DFT results

Within HSE06+D3, α-SrSiO3 (C2/c) is found to have a unit cell volume (60 atoms) of 870.0 Å³.